DFT results

r2SCAN predicts that SrIr3Si2 (P6/mmm, hexagonal) has a partial DOS of Sr 4d states at EF per eV and Sr atom of 0.19, a partial DOS of Ir 5d states at EF per eV and Ir atom of 0.32 and a partial DOS of Si 3p states at EF per eV and Si atom of 0.20.